Crystal & Space group & Method & Remark & Result \\
\hline
pyrochlore Yb2Ti2O7 & - & PET-OMat-S+D3(BJ) (machine-learned potential) & - & volume of the unit cell (Z = 8) 1000 Å³ \\
Sr3Fe2O5 & Cmmm, #65 & r²SCAN+U & - & volume of the unit cell 284.0 Å³; number of atoms in the cell 20 \\
CaSi & F-43m, #216 & MACE-MPA-0 (machine-learned potential) & - & conventional cell volume (Z = 4) 361.1 Å³ \\
β-ZrSi & Cmcm, #63 & GGA-PBEsol & - & unit cell volume 137.9 Å³; number of atoms in the cell 8 \\
BaCrPa2N5 & Immm, #71 & r²SCAN & - & unit cell volume (18 atoms) 256.9 Å³; volume per atom 14.27 Å³ \\
Nb5V & C2/m, #12 & GGA-PBEsol & - & conventional cell volume 201.7 Å³; number of formula units Z 2; volume per atom 16.81 Å³ \\
Pd14PtAg & Amm2, #38 & r²SCAN & - & conventional cell volume (Z = 2) 484.5 Å³ \\
YNiTiS5 & C2/m, #12 & r²SCAN+rVV10 & - & volume of the unit cell (64 atoms) 1172 Å³ \\
MgZn2In2O6 & R3m, #160 & GGA-PBEsol & - & cell volume (hexagonal axes) 419.6 Å³; number of atoms in the cell 33 \\
CaRhSiN & P4/nmm, #129 & TPSS & - & cell volume V (8 atoms) 125.7 Å³ \\
Na2SrSiO4 & I-42m & SOGGA11 & doubtful: it relaxed to a cell whose proportions differ from the given one's by over 8% & unit-cell volume 240.2 Å³; number of atoms in the cell 16 \\
Sr8P5Cl & I-4, #82 & r²SCAN+rVV10 & - & unit cell volume (Z = 2) 787.1 Å³ \\
Ir3CuAl4 & Pmmm & PET-OMat-S (machine-learned potential) & - & volume of the conventional unit cell 109.2 Å³; number of formula units Z 1 \\
Mn3Co & Immm & r²SCAN & - & volume of the conventional unit cell (Z = 2) 110.0 Å³ \\
ordered Si0.5Sn0.5 & P63mc, #186 & r²SCAN & - & unit cell volume (4 atoms) 108.7 Å³ \\
Cs3Bi2I6Cl3 & P-3m1 & GGA-PBE & - & volume of the conventional unit cell (Z = 1) 635.5 Å³; volume per atom 45.39 Å³ \\
Ni5HfO4(BO3)2 & Pnma, #62 & r²SCAN+U & - & unit cell volume (72 atoms) 703.4 Å³; volume per atom 9.770 Å³ \\
TiSi2N4 & I-42d, #122 & GFN1-xTB (tight binding) & - & unit cell volume (28 atoms) 289.0 Å³; volume per atom 10.32 Å³ \\
TiMo & Cmmm & PET-MAD-S 1.6 (machine-learned potential) & - & unit-cell volume (4 atoms) 63.95 Å³ \\
CaIrGe3 & Pm-3n, #223 & r²SCAN & - & volume of the conventional unit cell (Z = 8) 733.6 Å³ \\
Na2LiAgI4 & Pmn21 & r²SCAN+rVV10 & - & cell volume (16 atoms) 606.1 Å³; volume per atom 37.88 Å³ \\
Ga2Al3P3Sb2 & Imm2 & mBEEF & - & cell volume V 472.1 Å³; number of formula units Z 2 \\
CuScCl4 & I41/a, #88 & r²SCAN+D4 & - & volume of the conventional unit cell (24 atoms) 484.3 Å³ \\
dolerophanite (Cu2O(SO4)) & - & vdW-DF2 & - & unit cell volume (32 atoms) 416.3 Å³ \\
MgPtIn & F-43m & HSE & - & volume of the unit cell (12 atoms) 253.7 Å³ \\
NbWMo2S8 & Cm & GFN1-xTB (tight binding) & - & volume of the conventional unit cell 410.7 Å³; number of atoms in the cell 24; volume per atom 17.11 Å³ \\
HgAs2 & Pna21, #33 & r²SCAN+rVV10 & - & unit cell volume (Z = 4) 324.1 Å³; volume per atom 27.01 Å³ \\
HfZr3Ni2 & P4mm, #99 & r²SCAN & - & unit cell volume 110.0 Å³; number of formula units Z 1 \\
WRhPtNi & I-4m2, #119 & MACE-MPA-0 (machine-learned potential) & - & conventional cell volume 113.0 Å³; number of formula units Z 2 \\
Ca6As3BrCl2 & P31m, #157 & GGA-PBE & - & unit-cell volume 367.6 Å³; number of formula units Z 1 \\
HfVSi & P4/nmm, #129 & LDA & - & volume of the unit cell (Z = 2) 90.93 Å³; volume per atom 15.16 Å³ \\
CuAgAu2In2Al2Te8 & C2 & r²SCAN+D3(BJ) & - & volume of the unit cell 976.2 Å³; number of formula units Z 2 \\